{"compound": "GdBO3", "space_group": "Pnma", "method": "a learned potential, harmonic, at constant volume, without any electrons' part, on a structure that the potential relaxed and DFT didn't", "harmonic phonon heat capacity at 298 K calculated with a machine-learned potential [J/(mol K)]": 82.0}
{"compound": "Hf2Fe7 intermetallic", "space_group": "C2/m", "method": "DFT (r2SCAN)", "energy above the hull (EAH) [meV per atom]": 32, "cohesion energy [eV/atom]": 5.18, "density of states at the Fermi energy [per eV per atom]": 0.54, "unenhanced Sommerfeld coefficient γ [mJ/(mol K²)]": 11.43, "ρ [g/cm^3]": 10.07, "spin-orbit-corrected formation energy per atom [eV/atom]": -0.146}